Simulation summary

crystal, space group, theory, result
Nb2CoP, P21/m, r2SCAN, E_hull 13 meV per atom; cohesive energy 5.94 eV per atom; density of states at the Fermi level 0.53 per eV per atom; bare linear specific-heat coefficient γb 5.00 mJ/(mol K²); D_calc 7.93 g/cm3
monoclinic V2SnO6, C2/m, r2SCAN, E_hull 88 meV per atom; cohesive energy 5.59 eV per atom; density of states at the Fermi level 0.19 per eV per atom; bare linear specific-heat coefficient γb 3.96 mJ/(mol K²); D_calc 5.24 g/cm3; formation energy E_f calculated with spin–orbit coupling (SOC) -2.291 eV per atom
monoclinic V2CrTe4, C2/m, r2SCAN, E_hull 18 meV per atom; cohesive energy 3.67 eV per atom; density of states at the Fermi level 0.38 per eV per atom; bare linear specific-heat coefficient γb 6.30 mJ/(mol K²); D_calc 6.40 g/cm3; formation energy E_f calculated with spin–orbit coupling (SOC) -0.533 eV per atom
monoclinic Au3RhMg6, P21/m, r2SCAN, E_hull 37 meV per atom; cohesive energy 3.10 eV per atom; density of states at the Fermi level 0.28 per eV per atom; bare linear specific-heat coefficient γb 6.5 mJ/(mol K²); D_calc 7.98 g/cm3; formation energy E_f calculated with spin–orbit coupling (SOC) -0.514 eV per atom
triclinic VNb2Se6, P-1, r²SCAN+rVV10, E_hull 32 meV per atom; cohesive energy 4.79 eV per atom; density of states at the Fermi level 0.24 per eV per atom; bare linear specific-heat coefficient γb 5.22 mJ/(mol K²); D_calc 5.75 g/cm3
Ti12Zn3Sn, Pmmm, r2SCAN, E_hull 21 meV per atom; cohesive energy 4.16 eV per atom; density of states at the Fermi level 0.61 per eV per atom; bare linear specific-heat coefficient γb 22.9 mJ/(mol K²); D_calc 5.58 g/cm3; formation energy E_f calculated with spin–orbit coupling (SOC) -0.167 eV per atom
tetragonal Sn4Pd3MnSr2, P-4m2, r2SCAN, E_hull 36 meV per atom; cohesive energy 3.86 eV per atom; density of states at the Fermi level 0.49 per eV per atom; bare linear specific-heat coefficient γb 11.5 mJ/(mol K²); D_calc 7.22 g/cm3; formation energy E_f calculated with spin–orbit coupling (SOC) -0.643 eV per atom
Mo2Ru5GaB2, P4/mbm, r2SCAN, E_hull 0.0 meV per atom; cohesive energy 6.13 eV per atom; density of states at the Fermi level 0.30 per eV per atom; bare linear specific-heat coefficient γb 7.0 mJ/(mol K²); D_calc 10.57 g/cm3